AlInCa$_2$O$_5$ (space group Cmc2$_1$) by DFT (r2SCAN) => electrons per atom (filled shells, O 2p) 5.2, band centre from the valence band top (filled shells, O 2p) -1.83 eV
Ca2Ir2GeSi (space group P4mm) by DFT (r2SCAN) => electrons per atom (filled shells, Ir 5d) 8.2, band centre from the Fermi level (filled shells, Ir 5d) -3.41 eV, electrons per atom (filled shells, Ge 4s) 1.6, band centre from the Fermi level (filled shells, Ge 4s) -9.37 eV, electrons per atom (filled shells, Ge 4p) 3.4, band centre from the Fermi level (filled shells, Ge 4p) -3.58 eV